Calculations on γ-vanadium dihydride [Fm-3m, #225] with GGA-PBEsol yield a unit-cell volume (Z = 4) of 72.25 Å³.

Calculations on GaO6Sr2V [P4/mmm, #123] with PET-MAD-S 1.6 (machine-learned potential) yield a unit cell volume of 114.9 Å³ and a number of atoms in the cell of 10.

Calculations on AsIn6P5 [C222, #21] with r2SCAN meta-GGA yield a cell volume (24 atoms) of 628.7 Å³ and a volume per atom of 26.19 Å³.

With DFT-LDA, we obtain for zinc-blende gallium antimonide a cell volume V (Z = 4) of 222.1 Å³.

With r2SCAN+U, we obtain for Ca2HfO6V [P21/c, #14] a cell volume (20 atoms) of 234.8 Å³.

With SCAN+rVV10, we obtain for IrNb2Ti3 [R-3m, #166] a conventional cell volume (hexagonal axes) of 297.6 Å³ and a number of atoms in the cell of 18.

Calculations on HfS3SeSn [C2/m, #12] with PET-OMat-S+D3(BJ) (machine-learned potential) yield a unit cell volume of 551.4 Å³ and a number of atoms in the cell of 24.

With DFT-LDA, we obtain for Ag2MgSe4Sn [I-42m, #121] a volume of the conventional unit cell (16 atoms) of 418.8 Å³ and a volume per atom of 26.17 Å³.

Calculations on In32LaO72Sc15 [P3, #143] with r2SCAN meta-GGA yield a unit cell volume of 1501 Å³, a number of atoms in the cell of 120 and a volume per atom of 12.51 Å³.

With OFR2, we obtain for Ru4Ni2Al3Ga3 [I4/mmm] a unit-cell volume of 307.2 Å³ and a number of formula units Z of 2.

Calculations on Ba2O6TiZr [Amm2, #38] with GGA-PBEsol yield a cell volume (20 atoms) of 276.0 Å³.

Calculations on In3AlAs3P [Pmm2] with HISS yield a volume of the conventional unit cell of 205.9 Å³ and a number of atoms in the cell of 8.

With r2SCAN meta-GGA, we obtain for BaGa3Os [Pm-3m, #221] a cell volume V of 114.0 Å³ and a number of atoms in the cell of 5.

With GGA-PBEsol, we obtain for CoIr4Ni [P4/mmm, #123] a unit cell volume of 77.36 Å³, a number of atoms in the cell of 6 and a volume per atom of 12.89 Å³.

With PET-OMat-S (machine-learned potential), we obtain for MoNbSi6W [Fmm2, #42] a volume of the unit cell (Z = 4) of 504.0 Å³.

With r2SCAN+rVV10, we obtain for CsCuPo3Se [P212121, #19] a cell volume (Z = 4) of 826.1 Å³ and a volume per atom of 34.42 Å³.

Calculations on AuIr2Mg6 [P-3m1, #164] with GGA-PBEsol yield a unit cell volume of 151.2 Å³, a number of atoms in the cell of 9 and a volume per atom of 16.80 Å³.

With r2SCAN meta-GGA, we obtain for Hf6RuSb2 [P-62m, #189] a cell volume V of 188.8 Å³ and a number of atoms in the cell of 9.

With PET-OMat-S (machine-learned potential), we obtain for CuInTeS [Cc] a volume of the conventional unit cell (16 atoms) of 416.7 Å³.

With r2SCAN meta-GGA, we obtain for K2PbO3 [P63/mcm] a conventional cell volume of 388.6 Å³ and a number of formula units Z of 4.

Calculations on C3CaGa [P6/mmm, #191] with r2SCAN meta-GGA yield a volume of the conventional unit cell of 139.0 Å³, a number of formula units Z of 2 and a volume per atom of 13.90 Å³.

With PET-OMat-S (machine-learned potential), we obtain for As2Ga5P3 [R3m, #160] a cell volume (hexagonal axes) of 660.1 Å³ and a number of formula units Z of 3.

With r2SCAN meta-GGA, we obtain for AlCo6Sc12 [Im-3, #204] a volume of the conventional unit cell (Z = 2) of 719.3 Å³ and a volume per atom of 18.93 Å³.

Calculations on KV2O4(IO3)3 [Ima2] with vdW-DF2 yield a volume of the conventional unit cell (76 atoms) of 1248 Å³.